Computed values

r2SCAN meta-GGA predicts that Fe5Co3Ni2 (space group R-3m) has a volume of the conventional unit cell (hexagonal axes, Z = 3) of 343.2 Å³.
r2SCAN meta-GGA gives TaCuCoAl (space group P4mm) a volume of the conventional unit cell (4 atoms) of 52.54 Å³.
r²SCAN-L predicts that rock-salt CdTe (space group Fm-3m) has a volume of the conventional unit cell (Z = 4) of 226.9 Å³.
WC predicts that BaZnO2 (space group Cmcm) has a volume of the conventional unit cell (Z = 4) of 244.5 Å³.